Simulation summary

[r2SCAN+U] cubic Ra2FePuO6 (#225): volume per atom = 15.0 Å3/atom
[r2SCAN] orthorhombic MgZrTiO5 (#36): volume per atom = 12.4 Å3/atom